formula  space group  theory  average spin splitting at the Fermi level (r2SCAN) [meV]
orthorhombic Y₂AuGe  Amm2, no. 38  r2SCAN with spin-orbit coupling  142